Calculated properties

Formula  Theory  Interface energy E_int [J/m^2]
HfC/BAs(001) Schottky contact  r2SCAN  1.16
NiSi on 6H-SiC(000-1)  r2SCAN  1.90